Calculated properties

BaAs (P-6m2, No. 187) | r2SCAN+rVV10 | elastic constant C11 68.9 GPa | elastic constant C12 41.1 GPa | elastic constant C13 14.8 GPa | elastic constant C33 53.6 GPa | elastic constant C44 17.8 GPa
Ba4Te2SeS (P2/m, No. 10) | r2SCAN+rVV10 | elastic constant C46 10.9 GPa